At the r2SCAN level, FeSi-type RuSi (P213) (-2% biaxial strain in the (111) plane) shows a lowest zone-centre optic mode frequency (negative when imaginary) of 168.5 cm-1.